r²SCAN run on Mn4Fe3Ga2 [P-1] finished: largest spin magnetic moment in an atom-centered sphere = 3.53 Bohr magnetons